{"compound": "Cu2RuGa", "space_group": "P4/mmm", "method": "r²SCAN", "formation energy relative to the convex hull [meV atom⁻¹]": 61, "cohesive energy of the solid [eV per atom]": 4.34, "DOS at the Fermi level [per eV per atom]": 0.37, "unrenormalised electronic heat capacity coefficient [mJ/(mol K²)]": 3.52, "ρ_calc [g cm⁻³]": 9.71}
{"compound": "Zr12InAl3", "space_group": "P4/mmm", "method": "r²SCAN", "formation energy relative to the convex hull [meV atom⁻¹]": 1, "cohesive energy of the solid [eV per atom]": 5.40, "DOS at the Fermi level [per eV per atom]": 0.69, "unrenormalised electronic heat capacity coefficient [mJ/(mol K²)]": 25.9, "ρ_calc [g cm⁻³]": 6.29}
{"compound": "Y4GaSe2S", "space_group": "P2/m", "method": "r²SCAN", "formation energy relative to the convex hull [meV atom⁻¹]": 22, "cohesive energy of the solid [eV per atom]": 5.21, "DOS at the Fermi level [per eV per atom]": 0.39, "unrenormalised electronic heat capacity coefficient [mJ/(mol K²)]": 7.28, "ρ_calc [g cm⁻³]": 5.35}
{"compound": "Sr4Ca2Bi5", "space_group": "Ibam", "method": "r2SCAN+rVV10", "formation energy relative to the convex hull [meV atom⁻¹]": 62, "cohesive energy of the solid [eV per atom]": 3.28, "DOS at the Fermi level [per eV per atom]": 0.34, "unrenormalised electronic heat capacity coefficient [mJ/(mol K²)]": 8.8, "ρ_calc [g cm⁻³]": 6.43, "ΔEf with SOC [eV per atom]": -1.019}
{"compound": "Sc3TiCu4", "space_group": "P4/mmm", "method": "r²SCAN", "formation energy relative to the convex hull [meV atom⁻¹]": 29, "cohesive energy of the solid [eV per atom]": 4.25, "DOS at the Fermi level [per eV per atom]": 0.61, "unrenormalised electronic heat capacity coefficient [mJ/(mol K²)]": 11.60, "ρ_calc [g cm⁻³]": 5.57}
{"compound": "SrCuGa2", "space_group": "R-3m", "method": "r²SCAN", "formation energy relative to the convex hull [meV atom⁻¹]": 67, "cohesive energy of the solid [eV per atom]": 3.23, "DOS at the Fermi level [per eV per atom]": 0.49, "unrenormalised electronic heat capacity coefficient [mJ/(mol K²)]": 4.64, "ρ_calc [g cm⁻³]": 5.52}
{"compound": "Hf3NiRh2Al3", "space_group": "P-62m", "method": "r²SCAN", "formation energy relative to the convex hull [meV atom⁻¹]": 0.0, "cohesive energy of the solid [eV per atom]": 5.88, "DOS at the Fermi level [per eV per atom]": 0.56, "unrenormalised electronic heat capacity coefficient [mJ/(mol K²)]": 11.97, "ρ_calc [g cm⁻³]": 9.95, "ΔEf with SOC [eV per atom]": -0.839}
{"compound": "CrRu3", "space_group": "Pmm2", "method": "r²SCAN", "formation energy relative to the convex hull [meV atom⁻¹]": 47, "cohesive energy of the solid [eV per atom]": 5.55, "DOS at the Fermi level [per eV per atom]": 0.89, "unrenormalised electronic heat capacity coefficient [mJ/(mol K²)]": 8.40, "ρ_calc [g cm⁻³]": 11.05}
{"compound": "Y2V2Fe15", "space_group": "R-3m", "method": "r²SCAN", "formation energy relative to the convex hull [meV atom⁻¹]": 55, "cohesive energy of the solid [eV per atom]": 4.62, "DOS at the Fermi level [per eV per atom]": 0.55, "unrenormalised electronic heat capacity coefficient [mJ/(mol K²)]": 24.7, "ρ_calc [g cm⁻³]": 7.00}
{"compound": "Zr2Au3Zn3", "space_group": "R3m", "method": "r²SCAN", "formation energy relative to the convex hull [meV atom⁻¹]": 25, "cohesive energy of the solid [eV per atom]": 3.70, "DOS at the Fermi level [per eV per atom]": 0.21, "unrenormalised electronic heat capacity coefficient [mJ/(mol K²)]": 4.00, "ρ_calc [g cm⁻³]": 11.58, "ΔEf with SOC [eV per atom]": -0.465}
{"compound": "Ba3Cu4Ga2", "space_group": "C2/m", "method": "r²SCAN", "formation energy relative to the convex hull [meV atom⁻¹]": 39, "cohesive energy of the solid [eV per atom]": 3.24, "DOS at the Fermi level [per eV per atom]": 0.60, "unrenormalised electronic heat capacity coefficient [mJ/(mol K²)]": 12.78, "ρ_calc [g cm⁻³]": 5.84}
{"compound": "PtCu15Au4", "space_group": "P4/mmm", "method": "r²SCAN", "formation energy relative to the convex hull [meV atom⁻¹]": 1, "cohesive energy of the solid [eV per atom]": 3.96, "DOS at the Fermi level [per eV per atom]": 0.22, "unrenormalised electronic heat capacity coefficient [mJ/(mol K²)]": 10.4, "ρ_calc [g cm⁻³]": 12.46, "ΔEf with SOC [eV per atom]": -0.078}
{"compound": "Zn7Ga3", "space_group": "C2/m", "method": "r²SCAN", "formation energy relative to the convex hull [meV atom⁻¹]": 57, "cohesive energy of the solid [eV per atom]": 1.82, "DOS at the Fermi level [per eV per atom]": 0.22, "unrenormalised electronic heat capacity coefficient [mJ/(mol K²)]": 5.3, "ρ_calc [g cm⁻³]": 7.05}
{"compound": "NiPd3", "space_group": "P63/mmc", "method": "r²SCAN", "formation energy relative to the convex hull [meV atom⁻¹]": 58, "cohesive energy of the solid [eV per atom]": 4.20, "DOS at the Fermi level [per eV per atom]": 0.83, "unrenormalised electronic heat capacity coefficient [mJ/(mol K²)]": 7.84, "ρ_calc [g cm⁻³]": 11.06}
{"compound": "Ni2GeSe3", "space_group": "Imm2", "method": "r²SCAN", "formation energy relative to the convex hull [meV atom⁻¹]": 137, "cohesive energy of the solid [eV per atom]": 3.67, "DOS at the Fermi level [per eV per atom]": 0.59, "unrenormalised electronic heat capacity coefficient [mJ/(mol K²)]": 8.28, "ρ_calc [g cm⁻³]": 5.80}
{"compound": "La6Bi2SbTe3", "space_group": "C2/m", "method": "r2SCAN+rVV10", "formation energy relative to the convex hull [meV atom⁻¹]": 2, "cohesive energy of the solid [eV per atom]": 5.04, "DOS at the Fermi level [per eV per atom]": 0.44, "unrenormalised electronic heat capacity coefficient [mJ/(mol K²)]": 12.5, "ρ_calc [g cm⁻³]": 6.98, "ΔEf with SOC [eV per atom]": -1.630}
{"compound": "CsCl-type VFe", "method": "r²SCAN", "formation energy relative to the convex hull [meV atom⁻¹]": 55, "cohesive energy of the solid [eV per atom]": 4.72, "DOS at the Fermi level [per eV per atom]": 0.81, "unrenormalised electronic heat capacity coefficient [mJ/(mol K²)]": 3.84, "ρ_calc [g cm⁻³]": 7.01}
{"compound": "Hf3Si", "space_group": "Pm-3n", "method": "r²SCAN", "formation energy relative to the convex hull [meV atom⁻¹]": 352, "cohesive energy of the solid [eV per atom]": 6.18, "DOS at the Fermi level [per eV per atom]": 1.09, "unrenormalised electronic heat capacity coefficient [mJ/(mol K²)]": 10.28, "ρ_calc [g cm⁻³]": 12.07, "ΔEf with SOC [eV per atom]": -0.241}
{"compound": "Nb2VSn", "space_group": "Ama2", "method": "r²SCAN", "formation energy relative to the convex hull [meV atom⁻¹]": 33, "cohesive energy of the solid [eV per atom]": 5.37, "DOS at the Fermi level [per eV per atom]": 0.93, "unrenormalised electronic heat capacity coefficient [mJ/(mol K²)]": 8.80, "ρ_calc [g cm⁻³]": 8.31, "ΔEf with SOC [eV per atom]": -0.167}
{"compound": "Ba6Ag2Zn", "space_group": "Fmmm", "method": "r2SCAN+rVV10", "formation energy relative to the convex hull [meV atom⁻¹]": 3, "cohesive energy of the solid [eV per atom]": 2.53, "DOS at the Fermi level [per eV per atom]": 0.97, "unrenormalised electronic heat capacity coefficient [mJ/(mol K²)]": 20.61, "ρ_calc [g cm⁻³]": 4.81}
{"compound": "Sr3Ni2As3", "space_group": "Cmcm", "method": "r²SCAN", "formation energy relative to the convex hull [meV atom⁻¹]": 92, "cohesive energy of the solid [eV per atom]": 3.82, "DOS at the Fermi level [per eV per atom]": 0.33, "unrenormalised electronic heat capacity coefficient [mJ/(mol K²)]": 6.24, "ρ_calc [g cm⁻³]": 5.46}
{"compound": "RbNa4Ag3F12", "space_group": "Im-3", "method": "r²SCAN", "formation energy relative to the convex hull [meV atom⁻¹]": 3, "cohesive energy of the solid [eV per atom]": 3.38, "DOS at the Fermi level [per eV per atom]": 0.76, "unrenormalised electronic heat capacity coefficient [mJ/(mol K²)]": 36.0, "ρ_calc [g cm⁻³]": 4.27}
{"compound": "CaMgPt2Si2", "space_group": "P-3m1", "method": "r²SCAN", "formation energy relative to the convex hull [meV atom⁻¹]": 26, "cohesive energy of the solid [eV per atom]": 4.99, "DOS at the Fermi level [per eV per atom]": 0.35, "unrenormalised electronic heat capacity coefficient [mJ/(mol K²)]": 4.98, "ρ_calc [g cm⁻³]": 7.83, "ΔEf with SOC [eV per atom]": -0.891}
{"compound": "Hf6Rh7Ga16", "space_group": "Fm-3m", "method": "r²SCAN", "formation energy relative to the convex hull [meV atom⁻¹]": 46, "cohesive energy of the solid [eV per atom]": 4.85, "DOS at the Fermi level [per eV per atom]": 0.47, "unrenormalised electronic heat capacity coefficient [mJ/(mol K²)]": 31.9, "ρ_calc [g cm⁻³]": 10.51, "ΔEf with SOC [eV per atom]": -0.647}